Calculated properties

compound	space group	functional	remark	result
Zr3Pd2Ga4	C2/m	DFT (r2SCAN)	-	unit cell volume 312.7 Å³; number of atoms in the cell 18
LiW3Te3	P63/m	r2SCAN+rVV10	-	unit cell volume 329.8 Å³; number of formula units Z 2
PtAl4	Cmmm	DFT (r2SCAN)	-	unit cell volume (10 atoms) 167.8 Å³
CuRu63	No. 42	DFT (r2SCAN)	-	unit cell volume (Z = 4) 3448 Å³
zinc-blende gallium(III) phosphide	No. 216	PW91	-	unit cell volume 169.9 Å³; number of atoms in the cell 8
Mg4Se3S	No. 25	r2SCAN+rVV10	-	unit cell volume 200.9 Å³; number of atoms in the cell 8; volume per atom 25.11 Å³
Co4Ti3Al	Im-3m	PET-OMat-S (machine-learned potential)	-	unit cell volume (Z = 2) 206.0 Å³
Cr3CsO8	No. 164	r2SCAN+U	-	unit cell volume (12 atoms) 205.0 Å³
K2CsBr3	No. 139	hybrid DFT (HSE06)	-	unit cell volume (Z = 2) 503.1 Å³
TbThAl4	P6/mmm	DFT (r2SCAN)	-	unit cell volume (Z = 1) 130.7 Å³
CdBe4S5	R3m	DFT (PBEsol)	-	unit cell volume (hexagonal axes) 480.2 Å³; number of formula units Z 3
YLa3O4I4	No. 107	PBE+D3(BJ)	-	unit cell volume 605.0 Å³; number of atoms in the cell 24
Ti2CSb	P63/mmc	DFT (PBEsol)	-	unit cell volume (8 atoms) 116.3 Å³; volume per atom 14.54 Å³
α-cristobalite GeO2	P41212	DFT (r2SCAN)	-	unit cell volume 176.6 Å³; number of formula units Z 4; volume per atom 14.72 Å³
defect chalcopyrite CdGa2Se4	I-4	DFT (r2SCAN)	-	unit cell volume (Z = 2) 365.5 Å³
A15 V3Ir	Pm-3n	DFT (PBE)	-	unit cell volume (8 atoms) 109.4 Å³; volume per atom 13.67 Å³
Sn2MgPb2Te5	No. 166	DFT (PBEsol)	-	unit cell volume (hexagonal axes) 932.0 Å³; number of atoms in the cell 30
Sn2GaPt9	No. 123	DFT (r2SCAN)	-	unit cell volume (Z = 1) 190.1 Å³; volume per atom 15.84 Å³
GeVCSn	Pmm2	MACE-MPA-0 (machine-learned potential)	doubtful: it relaxed to a cell whose proportions differ from the given one's by over 8%	unit cell volume 72.87 Å³; number of formula units Z 1
Cu2AgMg3	No. 123	DFT (r2SCAN)	-	unit cell volume (6 atoms) 96.85 Å³; volume per atom 16.14 Å³
Sr2F5	No. 12	DFT (r2SCAN)	-	unit cell volume (28 atoms) 463.4 Å³; volume per atom 16.55 Å³
GaNa3I4	No. 139	hybrid DFT (HSE06)	-	unit cell volume 559.1 Å³; number of formula units Z 2
B2 GaRu	No. 221	DFT (PBEsol)	-	unit cell volume (2 atoms) 26.75 Å³; volume per atom 13.37 Å³
FeGeSi30	No. 1	DFT (r2SCAN)	-	unit cell volume (Z = 1) 641.3 Å³
RuV	No. 123	DFT (r2SCAN)	-	unit cell volume 26.63 Å³; number of atoms in the cell 2
AgSb2	No. 14	PET-OMAD-S (machine-learned potential)	-	unit cell volume (12 atoms) 343.7 Å³
Ga2S2Te	No. 9	hybrid DFT (HSE06)	-	unit cell volume (20 atoms) 527.5 Å³
PdCO3	No. 164	r2SCAN+rVV10	-	unit cell volume 441.9 Å³; number of formula units Z 6
AlGaSb2	No. 156	DFT (PBEsol)	-	unit cell volume 347.3 Å³; number of formula units Z 3
TaV3Pt4	Fmm2	r2SCAN+D3(BJ)	-	unit cell volume 460.9 Å³; number of formula units Z 4
Mg7Bi	Fm-3m	r2SCAN+rVV10	-	unit cell volume 744.3 Å³; number of formula units Z 4
TiNbCSi	Pmm2	hybrid DFT (HSE06)	-	unit cell volume (8 atoms) 110.5 Å³